| Formula | Symmetry | Method | Remark | Result |
|---|---|---|---|---|
| potassium cadmium hafnium fluoride KCdHfF7 | No. 63 | r²SCAN+rVV10 | - | unit cell volume (Z = 4) 617.2 Å³; volume per atom 15.43 Å³ |
| MAX-phase Ti2GeC | - | AM05 | - | unit cell volume (8 atoms) 103.6 Å³; volume per atom 12.95 Å³ |
| ZrS2Br2 | No. 12 | PET-OMat-S+D3(BJ) (machine-learned potential) | - | unit cell volume 512.7 Å³; number of formula units Z 4 |
| Sn2SSe | R-3m | PET-OMAD-S (machine-learned potential) | - | unit cell volume (hexagonal axes) 299.1 Å³; number of formula units Z 3; volume per atom 24.93 Å³ |
| Ag2SiP2 | I-42d | DFT (r2SCAN) | - | unit cell volume (20 atoms) 367.0 Å³ |
| vacancy-ordered double perovskite Cs2PtBr6 | - | DFT (r2SCAN) | - | unit cell volume (Z = 4) 1260 Å³ |
| Na13Ac3C2P2 | No. 123 | DFT (r2SCAN) | - | unit cell volume (20 atoms) 687.0 Å³; volume per atom 34.35 Å³ |
| Zr6C3N | No. 5 | DFT-PBEsol | - | unit cell volume 301.4 Å³; number of formula units Z 2 |
| intermetallic Nb12In3Sn | No. 47 | DFT (r2SCAN) | - | unit cell volume (16 atoms) 299.0 Å³ |
| CoCuAg8 | Cmmm | PET-OMat-S (machine-learned potential) | not the ground state | unit cell volume 331.6 Å³; number of formula units Z 2 |
| La4InTe2S | I4/mmm | DFT-PBEsol | - | unit cell volume 495.6 Å³; number of formula units Z 2 |
| CSi5 | No. 10 | DFT (LDA) | - | unit cell volume 192.6 Å³; number of formula units Z 2 |
| intermetallic Ir3RhAl4 | No. 10 | DFT-PBEsol | - | unit cell volume (8 atoms) 109.7 Å³ |
| intermetallic Y2PtNi | No. 123 | hybrid DFT (HSE06) | - | unit cell volume 81.11 Å³; number of atoms in the cell 4 |
| sodium aluminum hydride Na2AlH5 | No. 123 | hybrid DFT (HSE06) | - | unit cell volume (8 atoms) 97.24 Å³ |
| Ce2RuAlO6 | P4/mmm | DFT-PBEsol | - | unit cell volume 111.6 Å³; number of formula units Z 1 |
| cesium cadmium gold sulfide CsCdAuS2 | No. 67 | DFT-PBEsol | - | unit cell volume (Z = 4) 548.8 Å³ |
| ZrGe4SiN8 | No. 12 | PET-OMat-S (machine-learned potential) | - | unit cell volume (Z = 2) 297.7 Å³; volume per atom 10.63 Å³ |
| MgZn3S4 | P-4m2 | DFT-PBEsol | - | unit cell volume 160.1 Å³; number of atoms in the cell 8; volume per atom 20.02 Å³ |
| scandium gallium nitride Sc2GaN3 | No. 10 | DFT (r2SCAN) | - | unit cell volume 130.5 Å³; number of formula units Z 2 |
| palladium thallium boride Pd6Tl2B | No. 225 | DFT-PBE | - | unit cell volume (36 atoms) 578.5 Å³ |
| zinc-blende GaAs | F-43m | PET-OMat-S (machine-learned potential) | - | unit cell volume (Z = 4) 190.6 Å³ |
| NbW3S7Se | No. 6 | PBE+D3(BJ) | - | unit cell volume 214.8 Å³; number of atoms in the cell 12; volume per atom 17.90 Å³ |
| intermetallic MoW6 | No. 12 | DFT (r2SCAN) | - | unit cell volume (Z = 2) 223.1 Å³ |